r2SCAN-L predicts that Ti$_{2}$PdAg in Fm$\bar{3}$m (remark: another spin order may be lower) has a total spin moment per formula unit of 2.22 μB.
r2SCAN+rVV10 predicts that PNTe in P1 has a magnetic moment per formula unit of 0.00 μB.